Computed values

monoclinic Ag3MnO4 (C2/c, monoclinic) / r2SCAN+U / elastic stiffness constant C46 6.0 GPa
trigonal cobalt antimonate (P-31m, trigonal) / r2SCAN+U / elastic stiffness constant C11 312 GPa / elastic stiffness constant C12 154 GPa / elastic stiffness constant C13 75.8 GPa / elastic stiffness constant C33 164 GPa / elastic stiffness constant C44 52.8 GPa / elastic stiffness constant C15 -12.8 GPa
orthorhombic Cr2MnC2 (Cmcm, orthorhombic) / r²SCAN / elastic stiffness constant C44 104 GPa / elastic stiffness constant C55 123 GPa / elastic stiffness constant C66 156 GPa
rhombohedral Bi2GeSe4 (R3m, rhombohedral) / r2SCAN+rVV10 and r2SCAN / elastic stiffness constant C11 85.5 GPa / elastic stiffness constant C12 26.7 GPa / elastic stiffness constant C13 20.7 GPa / elastic stiffness constant C33 36.4 GPa / elastic stiffness constant C44 23.0 GPa / elastic stiffness constant C14 11.4 GPa